Calculated properties

LaPtSn3 (Cmmm) by r2SCAN → Pt–Sn nearest-neighbor distance 2.58 Å, La–Sn nearest-neighbor distance 3.48 Å